Computed values

DFT (r2SCAN) predicts that tetragonal LiMn2P2 [I4/mmm] has a unit cell volume (10 atoms) of 155.5 Å³. DFT (r2SCAN) gives tetragonal Li2Sr3Nb4O13 [I4/mmm] a unit cell volume (44 atoms) of 545.6 Å³. hybrid DFT (HSE06) predicts that CaLa2O4 [Fd-3m] has a unit cell volume (56 atoms) of 1039 Å³. r²SCAN+rVV10 gives ZnSnSiO5 [P21/c] a unit cell volume (32 atoms) of 394.9 Å³. MACE-MPA-0 (machine-learned potential) gives cubic Ba3GaO [Pm-3m] a unit cell volume of 163.7 Å³ and a number of atoms in the cell of 5. hybrid DFT (HSE06) gives orthorhombic Zn2CdO3 [Cmc21] a unit cell volume of 317.1 Å³ and a number of formula units Z of 4. DFT (LDA) gives rhombohedral InBNSb [R3m] a unit cell volume (hexagonal axes) of 198.1 Å³ and a number of atoms in the cell of 12. DFT (r2SCAN) predicts that La3Cu3Sb4 [I-43d] has a unit cell volume (40 atoms) of 966.5 Å³ and a volume per atom of 24.16 Å³. AM05 gives CdY2SiO6 [R-3] a unit cell volume (hexagonal axes) of 351.4 Å³ and a number of atoms in the cell of 30. r²SCAN+rVV10 gives orthorhombic K4Sn3Se8 [Ccce] a unit cell volume of 1858 Å³, a number of formula units Z of 4 and a volume per atom of 30.97 Å³. MACE-MPA-0 (machine-learned potential) predicts that Sc3PtAu2 [P4/mmm] has a unit cell volume (6 atoms) of 114.6 Å³. DFT (r2SCAN) gives tetragonal Fe5Ni3 [P4/mmm] a unit cell volume (8 atoms) of 90.96 Å³. PBE+D4 gives B2 AuZn [Pm-3m] a unit cell volume (Z = 1) of 31.11 Å³. DFT (r2SCAN) gives cubic KSbF6 a unit cell volume (Z = 8) of 1046 Å³. DFT (PBEsol) gives orthorhombic Pd3Ni3In2Sb2 [Pmm2] a unit cell volume (10 atoms) of 169.7 Å³. DFT (LDA) predicts that orthorhombic Rb2NbSeBr3F2 [Fmm2] has a unit cell volume of 953.7 Å³, a number of atoms in the cell of 36 and a volume per atom of 26.49 Å³.